DFT results

r2SCAN+rVV10 predicts that C28H34N4O2 (#2) has an elastic constant (C11) of 24.8 GPa, an elastic constant (C12) of 7.5 GPa, an elastic constant (C13) of 10.3 GPa, an elastic constant (C22) of 45.8 GPa, an elastic constant (C23) of 18.4 GPa and an elastic constant (C33) of 17.3 GPa.
r2SCAN meta-GGA predicts that TaNbRhPt (#47) has an elastic constant (C44) of 140 GPa, an elastic constant (C55) of 138 GPa and an elastic constant (C66) of 158 GPa.